DFT results

| Compound | Symmetry | Theory | Number of electrons in occupied 3d states per Cu atom | Occupied Cu 3d band centre relative to E$_F$ [eV] |
|---|---|---|---|---|
| LaNi$_2$Cu$_9$ | I4$_1$/amd, tetragonal | r²SCAN | 9.8 | -3.09 |